HSE06 hybrid DFT predicts that Ba2Br5 in Ibam has a volume of the unit cell of 932.5 Å³ and a number of atoms in the cell of 28.
r²SCAN+rVV10 predicts that rock-salt YBi in Fm-3m has a volume of the unit cell of 249.2 Å³ and a number of atoms in the cell of 8.
PET-OMAD-S+D3(BJ) (machine-learned potential) gives ZrSeS4 in #10 a volume of the unit cell (Z = 1) of 120.1 Å³ and a volume per atom of 20.02 Å³.
r2SCAN meta-GGA gives LiCa7Mg16F48 in #1 a volume of the unit cell (72 atoms) of 929.5 Å³ and a volume per atom of 12.91 Å³.
PET-OMat-S (machine-learned potential) gives Y3Sc2BN6 in #10 a volume of the unit cell of 152.8 Å³, a number of atoms in the cell of 12 and a volume per atom of 12.73 Å³.
r2SCAN meta-GGA predicts that Li6Zn5O8 in P1 has a volume of the unit cell of 194.9 Å³ and a number of atoms in the cell of 19.
r²SCAN+rVV10 gives Ag2WS4 in #121 a volume of the unit cell of 335.4 Å³, a number of formula units Z of 2 and a volume per atom of 23.96 Å³.
DFT-LDA predicts that Ca2GeTe3 in #164 has a volume of the unit cell (Z = 1) of 171.2 Å³.